DFT results

## Ti9Ni7Ge8 [#6]
r2SCAN meta-GGA results
volume of the conventional unit cell (Z = 1): 337.7 Å³

## TiMoSi2 [Immm]
r2SCAN meta-GGA results
volume of the conventional unit cell (Z = 2): 114.3 Å³

## SrZrSi3O9 [#188]
r2SCAN meta-GGA results
volume of the conventional unit cell (28 atoms): 383.6 Å³

## Ti5Mo [#65]
PET-OMat-S (machine-learned potential) results
volume of the conventional unit cell (12 atoms): 203.4 Å³

## Sr3Mg2As4 [#12]
MACE-MPA-0 (machine-learned potential) results
volume of the conventional unit cell (18 atoms): 484.9 Å³

## Tl2Ge3S4 [P-3m1]
r2SCAN+rVV10 results
volume of the conventional unit cell (Z = 1): 203.1 Å³
volume per atom: 22.57 Å³

## BaOsIr5P2 [#123]
DFT (PBE) results
volume of the conventional unit cell (Z = 1): 157.5 Å³

## HfPtS4 [#10]
r2SCAN+rVV10 results
volume of the conventional unit cell: 123.6 Å³
number of formula units Z: 1
volume per atom: 20.60 Å³

## Zr3Ti4N7 [#71]
DFT (PBE) results
volume of the conventional unit cell (Z = 2): 301.4 Å³

## KSrCu2Sb2 [P-3m1]
r2SCAN+rVV10 results
volume of the conventional unit cell: 164.1 Å³
number of formula units Z: 1

## TiZr3O8 [I-42m]
PET-MAD-S 1.6+D3(BJ) (machine-learned potential) results
volume of the conventional unit cell: 263.2 Å³
number of formula units Z: 2

## spinel zinc gallate [#227]
DFT (PBEsol) results
volume of the conventional unit cell: 582.7 Å³
number of atoms in the cell: 56

## Ac2Pd5Ag [I4/mmm]
r2SCAN meta-GGA results
volume of the conventional unit cell: 323.0 Å³
number of atoms in the cell: 16

## BaMnSbSe4 [#5]
r2SCAN meta-GGA results
volume of the conventional unit cell: 872.8 Å³
number of atoms in the cell: 28

## Hf2CuAs4 [P-4m2]
DFT-LDA results
volume of the conventional unit cell (7 atoms): 122.5 Å³

## PbHgSSe [#25]
DFT (PBE) results
volume of the conventional unit cell (Z = 1): 112.9 Å³

## HfZrCrN3 [I4mm]
SevenNet-0 (machine-learned potential) results
volume of the conventional unit cell: 134.9 Å³
number of formula units Z: 2

## La2SbSe [Fd-3m]
r2SCAN meta-GGA results
volume of the conventional unit cell: 2035 Å³
number of formula units Z: 16

## Ga4N3P [#215]
PET-OMAD-S (machine-learned potential) results
volume of the conventional unit cell: 106.7 Å³
number of atoms in the cell: 8

## HfFe4Zn2Ge [#123]
DFT (PBEsol) results
remark: doubtful: it relaxed to a cell whose proportions differ from the given one's by over 8%
volume of the conventional unit cell (8 atoms): 99.03 Å³
volume per atom: 12.38 Å³

## CBrN [#160]
HSE06+D3 results
volume of the conventional unit cell (hexagonal axes, Z = 3): 215.2 Å³

## BaAg2Ga3 [#191]
r2SCAN meta-GGA results
volume of the conventional unit cell (6 atoms): 128.7 Å³
volume per atom: 21.46 Å³

## CdInPSe [#160]
r2SCAN+rVV10 results
volume of the conventional unit cell (hexagonal axes): 321.8 Å³
number of formula units Z: 3
volume per atom: 26.82 Å³

## Ca2CoO3 [Immm]
HSE06 hybrid DFT results
volume of the conventional unit cell: 147.3 Å³
number of formula units Z: 2
volume per atom: 12.28 Å³

## PdZn [#59]
HISS results
volume of the conventional unit cell: 58.26 Å³
number of formula units Z: 2
volume per atom: 14.57 Å³

## SrCaAgInAs2H2 [#53]
r2SCAN meta-GGA results
volume of the conventional unit cell (32 atoms): 624.0 Å³

## tellurium dioxide [#14]
r2SCAN+D4 results
volume of the conventional unit cell (12 atoms): 158.8 Å³

## ZrVWSi6 [#42]
r2SCAN meta-GGA results
volume of the conventional unit cell (Z = 4): 510.6 Å³
volume per atom: 14.18 Å³

## ScRu2 [Fd-3m]
r2SCAN meta-GGA results
volume of the conventional unit cell: 389.0 Å³
number of formula units Z: 8
volume per atom: 16.21 Å³

## YSc3(BO3)4 [#155]
r2SCAN+rVV10 results
volume of the conventional unit cell (hexagonal axes): 642.6 Å³
number of formula units Z: 3

## Co5Rh2 [#15]
r2SCAN meta-GGA results
volume of the conventional unit cell: 330.4 Å³
number of atoms in the cell: 28

## NbMo2Se2Te4 [#156]
rVV10 results
volume of the conventional unit cell (9 atoms): 232.9 Å³